{"compound": "AgIrP2Se6", "space_group": "P-31c", "method": "r²SCAN+rVV10", "net magnetization [μB per atom]": 0.00}
{"compound": "cubic ReO3", "space_group": "Pm-3m", "system": "at 10 GPa", "method": "DFT (PBE)", "lowest zone-centre optic mode frequency (negative when imaginary) [cm^-1]": 378.4}
{"compound": "Li3VO4", "space_group": "P-43m", "method": "DFT (r2SCAN)", "net magnetization [μB per atom]": 0.00}
{"compound": "CaTa2O6", "space_group": "P-31m", "method": "PBE0", "computed minimum direct band gap [eV]": 6.70, "computed E_g (with SOC) [eV]": 6.67, "density [g/cm3]": 6.87, "experimental value": "CaTa2O6 (phase not stated): band gap = 4.0 eV"}